First-principles data

When MoRuSi (I4mm) is calculated with DFT-PBEsol, the unit cell volume (Z = 2) is 80.07 Å³ and the volume per atom is 13.35 Å³.
When HfTaNbVO8 (Cmm2) is calculated with PET-OMat-S (machine-learned potential), the unit cell volume (24 atoms) is 293.2 Å³ and the volume per atom is 12.22 Å³.
We ran r2SCAN+rVV10 on Na2TlSbSe4 (I-4m2) and found that its unit cell volume is 391.7 Å³, its number of atoms in the cell is 16 and its volume per atom is 24.48 Å³.
When YPtGe (P6_3mc) is calculated with MACE-MPA-0 (machine-learned potential), the unit cell volume (Z = 2) is 120.8 Å³.
We ran DFT-PBEsol on W3Cu2Al4 (C222) and found that its unit cell volume (Z = 2) is 259.0 Å³ and its volume per atom is 14.39 Å³.
We ran DFT (r2SCAN) on Ag2ZnIn (Cmmm) and found that its unit cell volume (8 atoms) is 143.3 Å³.
We ran PET-MAD (a learned potential that was trained on r2SCAN), at its own relaxed structure and not DFT's on YGa2 (P6/mmm) and found that its unit cell volume is 62.04 Å³ and its number of formula units Z is 1.
When tungsten digermanide (I4/mmm) is calculated with DFT-PBEsol, the unit cell volume (Z = 2) is 89.47 Å³.